Co1 Cu1 (P3m1) was studied in MACE-MPA-0 (machine-learned potential), where its cell volume V (Z = 2) equals 45.70 Å³.